Simulation summary

crystal	symmetry	case	method	remark	formation energy with the Fermi level at midgap [eV]
triclinic P2PtSi3	P1	germanium incorporated on the phosphorus sublattice (GeP), Wyckoff 1a (0.44, 0.68, 0.33), at the chemical potential limit that most favors the defect	r²SCAN with HSE06 band edges	-	0.51
monoclinic LaNb7O12	P21/c	nitrogen incorporated on the oxygen sublattice (NO), 2c position, (x, y, z) = (0, 0, 0.5), growth chemical potentials minimizing the defect's E_form	r²SCAN with HSE06 band edges	further charges may be stable	0.79
tetragonal BeCN2	I-4m2	aluminum incorporated on the beryllium sublattice (AlBe), chemical potentials set by the host's decomposition products	r²SCAN with HSE06 band edges	-	1.81
AgHg2AlTe4	I-42m	Hg on Al's site, in the growth that favours it most	r²SCAN+rVV10 with HSE06 band edges	-	0.35
orthorhombic ordered CdTe0.75Se0.25	Pmm2	cadmium vacancy (VCd), Wyckoff 1a (0, 0, 0), at the chemical potential limit that most favors the defect	r²SCAN+rVV10 with HSE06 band edges	further charges may be stable	1.32
orthorhombic sodium triselenide	Pnma	iodine incorporated on the selenium sublattice (ISe), 4c position, (x, y, z) = (0.02, 0.25, 0.65), growth chemical potentials minimizing the defect's E_form	r²SCAN with HSE06 band edges	further charges may be stable	0.96
tetragonal GaN4PZn2	I-4	interstitial hydrogen (H_i), at the allowed chemical potentials that minimize its formation energy	r²SCAN with HSE06 band edges	-	1.68
HP2-silicon disulfide	-	aluminum incorporated on the silicon sublattice (AlSi), 4e site, x = 0.37, y = 0.13, z = 0.0, in the growth limit that most favours the defect	r²SCAN with HSE06 band edges	further charges may be stable	0.21
hexagonal antiperovskite Ba3NSb	-	barium vacancy (VBa), at the allowed chemical potentials that minimize its formation energy	r²SCAN+rVV10 with HSE06 band edges	-	1.28
BaHgSe2	Pmc21	Se on Hg's site, site 2b at 0.5 0.35 0.84, in the growth that favours it most	r²SCAN+rVV10 with HSE06 band edges	further charges may be stable	0.86
cubic niobium iron antimonide	F-43m	interstitial hydrogen (H_i), at the allowed chemical potentials that minimize its formation energy	r²SCAN with HSE06 band edges	-	1.24
Mg2TiO4	P4122	Ti on Mg's site, site 4a at 0 0.25 0, in the growth that favours it most	r²SCAN with HSE06 band edges	-	-2.63
monoclinic MgTe3Zn2	Cc	interstitial hydrogen (H_i), at the allowed chemical potentials that minimize its formation energy	r²SCAN+rVV10 with HSE06 band edges	-	1.81
beta-gallium(II) sulfide	-	arsenic incorporated on the sulfur sublattice (AsS), at the allowed chemical potentials that minimize its formation energy	r²SCAN+rVV10 with HSE06 band edges	-	0.73
monoclinic ordered Ga0.125Al0.875N	Cm	magnesium incorporated on the aluminum sublattice (MgAl), Wyckoff 2a (0.09, 0, 0.67), at the chemical potential limit that most favors the defect	r²SCAN with HSE06 band edges	further charges may be stable	0.53
chalcopyrite Ga0.5Al0.5P	-	carbon incorporated on the phosphorus sublattice (CP), at the allowed chemical potentials that minimize its formation energy	r²SCAN with HSE06 band edges	-	1.27
tetragonal ordered In0.5Al0.5P	P-4m2	oxygen incorporated on the phosphorus sublattice (OP), at the allowed chemical potentials that minimize its formation energy	r²SCAN with HSE06 band edges	further charges may be stable	2.66
triclinic ordered Hf0.75Zr0.25O2	P-1	zirconium vacancy (VZr), at the allowed chemical potentials that minimize its formation energy	r²SCAN with HSE06 band edges	further charges may be stable	2.84
cubic Au3Bi4Sm3	I-43d	gold vacancy (VAu), at the allowed chemical potentials that minimize its formation energy	r²SCAN+rVV10 with HSE06 band edges	-	0.45
monoclinic BaIn2O4	P21/m	nitrogen incorporated on the oxygen sublattice (NO), 2e site, x = 0.15, y = 0.25, z = 0.07, in the growth limit that most favours the defect	r²SCAN with HSE06 band edges	further charges may be stable	2.92
tetradymite (Bi2STe2)	-	interstitial hydrogen (H_i), at the allowed chemical potentials that minimize its formation energy	r²SCAN+rVV10 with HSE06 band edges	-	1.37
AgCu2TaSe4	P-42m	Sm on Ag's site, in the growth that favours it most	r²SCAN+rVV10 with HSE06 band edges	-	3.50
monoclinic O6Se2Ti	P21/c	interstitial lithium (Li_i), at the allowed chemical potentials that minimize its formation energy	r²SCAN with HSE06 band edges	further charges may be stable	0.04
Cu3PS4	Pmn21	interstitial S, in the growth that favours it most	r²SCAN with HSE06 band edges	further charges may be stable	2.60